Computed values

| Crystal | Space group | Case | Theory | Surface electron affinity (EA) [eV] |
|---|---|---|---|---|
| FeAsS (iron sulfarsenide) | P21/c, no. 14 | (100) facet, As termination above Fe, from the bulk band edges | r2SCAN | 4.35 |
| (110)-oriented wurtzite-stannite Cu2HgGeS4 surface | Pmn21, no. 31 | HgS termination above CuS, from the bulk band edges | r2SCAN | 4.56 |
| wurtzite AlP | P63mc | (11-20) surface, 3.9 Å film | LDA | 3.98 |
| Al2SiO5 | Pnnm | (110) surface, ending in 2 O over half a plane of Al2Si2O2 and O, from the bulk band edges | r2SCAN | 3.90 |
| SrGa2S4 (strontium gallium sulfide) | Fddd, no. 70 | (011) facet, S termination above 3 S, from the bulk band edges | r2SCAN | 3.52 |
| (011)-oriented La7GdO12 surface | I212121, no. 24 | LaO2 termination above O, 2 La, O, LaO2 and Gd, from the bulk band edges | r2SCAN | 0.45 |
| (010)-oriented MgHgZnTe3 surface | Cm, no. 8 | slab thickness = 4.5 Å | HSEsol | 3.18 |
| V5S8 (pentavanadium octasulfide) | C2/m, no. 12 | (100) facet, S termination above S and 3 V, from the bulk band edges | r2SCAN | 4.77 |
| Ba2AuP | R3m | (11-20) surface, 6.8 Å film | LDA | 2.63 |
| (10-1)-oriented 4M-yttrium selenide fluoride surface | - | Se (out of YSe) termination above F, from the bulk band edges | HSE06 | 3.20 |
| (100)-oriented KBi2CuS4 surface | Cmc21, no. 36 | KBi2CuS4 termination above KBi2CuS4, from the bulk band edges | r2SCAN | 3.63 |
| (010)-oriented Mn2SnS4 surface | Cmmm, no. 65 | SnS2 termination above Mn2S2, from the bulk band edges | HSE06 | 4.65 |